{"compound": "Fe12Si5", "space_group": "R32", "method": "PET-OMat-S (machine-learned potential)", "cell volume (hexagonal axes) [Å³]": 583.6, "number of formula units Z": 3}
{"compound": "delafossite AlCuO2", "space_group": "R-3m", "method": "r²SCAN0", "conventional cell volume (hexagonal axes, 12 atoms) [Å³]": 117.2, "volume per atom [Å³]": 9.770}